Formula & Symmetry & Method & Total magnetic moment [μB per formula unit] \\
\hline
InAm$_2$SbO$_7$ & Imma, #74 & r2SCAN & 12.00 \\